Within r2SCAN+rVV10, monoclinic SiP (C2/m, #12) is found to have a lowest zone-centre optic mode frequency (negative when imaginary) of 97.47 cm⁻¹.
Within PET-OMat-S (machine-learned potential), tetragonal K₂TeO₄ (I4/mmm, #139) is found to have a lowest zone-centre optic mode frequency (negative when imaginary) of 124.0 cm⁻¹.
Within r²SCAN, tetragonal ZrTa₇ (P4/mmm, #123) is found to have a lowest zone-centre optic mode frequency (negative when imaginary) of 67.80 cm⁻¹.
Within MACE-MPA-0 (machine-learned potential), SrMoF6 (I4/m) (+2% uniaxial strain along [110]) is found to have a lowest zone-centre optic mode frequency (negative when imaginary) of 26.33 cm⁻¹.
trigonal RbLiTeBr₆ (P312, #149) was studied in PET-MAD-S 1.6 (machine-learned potential), where its lowest zone-centre optic mode frequency (negative when imaginary) equals 32.99 cm⁻¹.
tetragonal NaScGeO₄ (I4̄, #82) was studied in SevenNet-l3i5 (machine-learned potential), where its lowest zone-centre optic mode frequency (negative when imaginary) equals 145.6 cm⁻¹.
Li3SeO4F (P-43m) was studied in SevenNet-0 (machine-learned potential), where its lowest zone-centre optic mode frequency (negative when imaginary) equals -124.7 cm⁻¹.
Within PET-OMat-S (machine-learned potential), cubic Mn₆InGaC₂ (Fm3̄m, #225) (uniaxial strain ∥ [001]: -1%) is found to have a lowest zone-centre optic mode frequency (negative when imaginary) of 121.9 cm⁻¹.